DFT results

BeNiHfS4 in P3m1; r2SCAN+rVV10; magnetization M 0.01 μB per atom
Ni4PdSe8 in C2/m, No. 12; r²SCAN; mean Bader effective charge QB of Ni 0.50 e; mean Bader effective charge QB of Pd 0.22 e; mean Bader effective charge QB of Se -0.28 e
LaMg2Cu9 in P63/mmc, No. 194; r²SCAN; plasma frequency 3.77 eV; rms electron group velocity at EF 4.48 ×10⁵ m/s; ρλ 16.9 ×10⁻¹⁶ Ω m²; minimum plasma frequency 3.20 eV; maximum Drude plasma frequency 4.71 eV; product of resistivity and electron mean free path along the most favourable axis 11.2 ×10⁻¹⁶ Ω m²
CsIn3F10 in Pmma, No. 51; r²SCAN; closest In–F contact distance 2.07 Å; closest Cs–F contact distance 2.98 Å